Computed values

With r2SCAN, we obtain for ZrNiZn (P-62m) a rigidity modulus of 47.7 GPa, a Young's modulus of 129 GPa, a transverse contraction ratio of 0.35, a ρ_calc of 7.74 g cm⁻³, a K of 144 GPa and a universal elastic anisotropy index of 1.2.
Calculations on Ba2Zn3Ga2 (C2/m) with r2SCAN yield a net magnetization of 0.1 Bohr magnetons per atom.
Calculations on AgSb (I41/amd) with LDA (remark: doubtful) yield an average Fermi velocity of 8.210 10⁵ m/s.
With HSE06, we obtain for zinc blende lithium iodide a theoretical bandgap energy of 5.4 eV. Experimentally, LiI (rock salt, Fm-3m) has a band gap of 6.1 eV (mostly low-temperature values).
With r²SCAN+U, we obtain for La11V12O36 (No. 1) a bulk modulus B of 176 GPa.
With rSCAN, we obtain for Mo2Ru2CoIrSi6 (No. 42) a density of states within about 0.4 eV of the Fermi energy of 0.425 states/eV per atom.
Calculations on a disordered solid solution of ZnSi(As1−xPx)2 (x = 0.375) (No. 122) with HSE06 yield a conduction band edge near k = (0.07, 0, 1) relative to the VBM of 1.96 eV.
Calculations on LaPt4In6 (No. 121) with r2SCAN yield a bulk modulus B of 107 GPa.